Computed values

| formula | symmetry | method | energy above hull [meV/atom] | cohesive energy [eV/atom] | states at Fermi level [per eV per atom] | unenhanced Sommerfeld coefficient [mJ/(mol K²)] | density [g/cm³] | formation energy with spin-orbit coupling [eV/atom] |
|---|---|---|---|---|---|---|---|---|
| rhombohedral NiTe6Ti3 | R-3, rhombohedral | r2SCAN | 63 | 3.93 | 0.44 | 10.4 | 6.53 | -0.697 |
| tetragonal Li2PaPd5 | I4/mmm, tetragonal | r2SCAN | 0.0 | 4.38 | 0.47 | 8.80 | 10.47 | -0.643 |